Calculated properties

Compound & Symmetry & Case & Functional & Remark & Defect formation energy with E$_{F}$ halfway between the VBM and CBM [eV] \\
\hline
In7AlAs8 & F-43m & Mg on Al's site, in the growth that favours it most & r2SCAN+rVV10 with HSE06 band edges & - & 0.27 \\
Ag2BeSnS4 & I-4 & F on S's site, in the growth that favours it most & r2SCAN with HSE06 band edges & - & 1.82 \\
Ag$_{3}$TaS$_{4}$ & P$\bar{4}$3m & phosphorus atom occupying a sulfur lattice site ($\mathrm{P_{S}}$), optimal growth conditions for forming the defect & r2SCAN+rVV10 with HSE06 band edges & - & 2.24 \\
orthorhombic bismuth metasilicate & Cmc2$_{1}$ & nitrogen atom occupying an oxygen lattice site ($\mathrm{N_{O}}$), 4a position (0, 0.48, 0.7), optimal growth conditions for forming this defect & r2SCAN with HSE06 band edges & - & 3.00 \\
Ba2Ti4O9F2 & C2/m & interstitial O, in the growth that favours it most & r2SCAN with HSE06 band edges & further charges may be stable & 1.97 \\
Rb3Ac2BiS6 & C2/m & Ac on Rb's site, site 4g at 0 0.33 0, in the growth that favours it most & r2SCAN+rVV10 with HSE06 band edges & further charges may be stable & 0.93 \\
BaTeS$_{3}$ & Pnma & sulfur-site vacancy ($\mathrm{V_{S}}$), 8d (0.12, 0.51, 0.84), at the defect's most favourable chemical potentials & r2SCAN+rVV10 with HSE06 band edges & further charges may be stable & 0.74 \\
AgBi$_{2}$InS$_{5}$ & Cmc2$_{1}$ & bismuth-site vacancy ($\mathrm{V_{Bi}}$), 4a position (0, 0.35, 0.28), optimal growth conditions for forming this defect & r2SCAN with HSE06 band edges & further charges may be stable & 0.52 \\
BaV$_{8}$O$_{21}$ & P$\bar{1}$ & hydrogen in an interstitial position ($\mathrm{H_{i}}$), optimal growth conditions for forming the defect & r2SCAN with HSE06 band edges & - & -1.00 \\
ZnGaON & Pca2$_{1}$ & oxygen-site vacancy ($\mathrm{V_{O}}$), atomic chemical potentials pinned by the products of host decomposition & r2SCAN with HSE06 band edges & further charges may be stable & 1.21 \\
Ag$_{2}$MgSiS$_{4}$ & I$\bar{4}$ & aluminum atom occupying a silicon lattice site ($\mathrm{Al_{Si}}$), optimal growth conditions for forming the defect & r2SCAN with HSE06 band edges & - & 0.19 \\
BaSrZn$_{2}$O$_{2}$Se$_{2}$ & P3m1 & hydrogen in an interstitial position ($\mathrm{H_{i}}$), optimal growth conditions for forming the defect & r2SCAN with HSE06 band edges & - & 0.76 \\
2H-tungsten diselenide & P6$_{3}$/mmc & chlorine atom occupying a selenium lattice site ($\mathrm{Cl_{Se}}$), optimal growth conditions for forming the defect & r2SCAN+rVV10 with HSE06 band edges & - & 1.25 \\
Sr2ZnSbP & P21/m & Sr on Zn's site, in the growth that favours it most & r2SCAN+rVV10 with HSE06 band edges & - & 1.60 \\
CdInSbTe & R3m & nitrogen atom occupying a tellurium lattice site ($\mathrm{N_{Te}}$), optimal growth conditions for forming the defect & r2SCAN+rVV10 with HSE06 band edges & - & 2.42 \\
BN & F-43m & C on N's site, in the growth that favours it most & r2SCAN with HSE06 band edges & further charges may be stable & 0.73 \\
CsHoZnTe$_{3}$ & Cmcm & zirconium atom occupying a holmium lattice site ($\mathrm{Zr_{Ho}}$), optimal growth conditions for forming the defect & r2SCAN+rVV10 with HSE06 band edges & - & 0.27 \\
double perovskite barium indium niobate & - & indium-site vacancy ($\mathrm{V_{In}}$), optimal growth conditions for forming the defect & r2SCAN with HSE06 band edges & - & 0.47 \\
YIn$_{3}$S$_{6}$ & P2$_{1}$/m & fluorine atom occupying a sulfur lattice site ($\mathrm{F_{S}}$), 2e site at (0.96, 0.25, 0.1), most favorable growth conditions for the defect & r2SCAN with HSE06 band edges & further charges may be stable & -0.06 \\
Ag2Al2TeS3 & C2 & N on S's site, site 2b at 0 0.74 0.5, in the growth that favours it most & r2SCAN with HSE06 band edges & - & 2.14 \\
Y$_{4}$Si$_{2}$O$_{7}$S$_{3}$ & I4$_{1}$/amd & chromium atom occupying an yttrium lattice site ($\mathrm{Cr_{Y}}$), 16g site at (0.17, 0.42, 0.88), under growth conditions most favorable to the defect & r2SCAN with HSE06 band edges & - & 2.23 \\
α-terbium(III) sulfide & - & chlorine atom occupying a sulfur lattice site ($\mathrm{Cl_{S}}$), 4c position, (x, y, z) = (0.27, 0.25, 0.2), growth chemical potentials minimizing the defect's E$_{form}$ & r2SCAN with HSE06 band edges & Its formation energy is below zero at every Fermi level, so either the crystal takes up this defect in bulk, or a competing phase that would limit it isn't listed & -1.13 \\
InAl7N8 & Cm & Mg on Al's site, site 2a at 0.09 0 0.67, in equilibrium with the phases into which the crystal would decompose & r2SCAN with HSE06 band edges & further charges may be stable & 0.23 \\
CaGa$_{2}$P$_{2}$ & P6$_{3}$/mmc & hydrogen in an interstitial position ($\mathrm{H_{i}}$), optimal growth conditions for forming the defect & r2SCAN with HSE06 band edges & - & 1.42 \\
Cd4OS3 & Pmn21 & V on Cd's site, site 2a at 0 0.82 0.45, in the growth that favours it most & r2SCAN with HSE06 band edges & further charges may be stable & 1.39 \\
SbSe$_{2}$ & C2/m & nitrogen atom occupying a selenium lattice site ($\mathrm{N_{Se}}$), 4i site, fractional coordinates 0.35, 0, 0.4, growth regime where this defect forms most readily & r2SCAN+rVV10 with HSE06 band edges & further charges may be stable & 2.90 \\
Zn$_{2}$GeSiN$_{4}$ & P2$_{1}$ & germanium-site vacancy ($\mathrm{V_{Ge}}$), atomic chemical potentials pinned by the products of host decomposition & r2SCAN with HSE06 band edges & - & 7.17 \\
Na$_{3}$Cd$_{2}$AsO$_{6}$ & C2/m & silicon atom occupying an arsenic lattice site ($\mathrm{Si_{As}}$), optimal growth conditions for forming the defect & r2SCAN with HSE06 band edges & further charges may be stable & 1.27 \\
ScSbSe3 & R3m & interstitial Se, in the growth that favours it most & r2SCAN+rVV10 with HSE06 band edges & further charges may be stable & 1.18 \\
zinc orthostannate & P4$_{1}$22 & zinc-site vacancy ($\mathrm{V_{Zn}}$), 4a position (0, 0.22, 0), optimal growth conditions for forming this defect & r2SCAN with HSE06 band edges & - & 3.37 \\
Cu$_{2}$GaAlSe$_{2}$S$_{2}$ & C2 & hydrogen in an interstitial position ($\mathrm{H_{i}}$), optimal growth conditions for forming the defect & r2SCAN with HSE06 band edges & - & 2.00 \\
potassium uranate & I4/mmm & hydrogen in an interstitial position ($\mathrm{H_{i}}$), optimal growth conditions for forming the defect & r2SCAN with HSE06 band edges & - & 0.43 \\